Computed values

[r²SCAN] VRhPtZn [I-4m2]: conventional cell volume (Z = 2) = 110.5 Å³
[r2SCAN+U] tetragonal TcNi4Mg13O18 [#129]: conventional cell volume = 672.5 Å³, number of atoms in the cell = 72
[LDA] cubic germanium (Ge) [#229]: conventional cell volume (2 atoms) = 36.42 Å³
[HSE06] monoclinic AgRbS3 [#15]: conventional cell volume = 591.6 Å³, number of formula units Z = 4
[MACE-MPA-0 (machine-learned potential)] rhombohedral TlYO3 [#155]: conventional cell volume (hexagonal axes) = 450.6 Å³, number of atoms in the cell = 30
[r2SCAN+U+rVV10] orthorhombic WB2O6 [#18]: conventional cell volume = 213.1 Å³, number of formula units Z = 2
[r²SCAN] orthorhombic CuY3N [#63]: conventional cell volume (Z = 4) = 416.0 Å³
[PET-OMat-S (machine-learned potential)] Ba2Ag2CoO2Se2 [I4/mmm]: conventional cell volume = 371.4 Å³, number of atoms in the cell = 18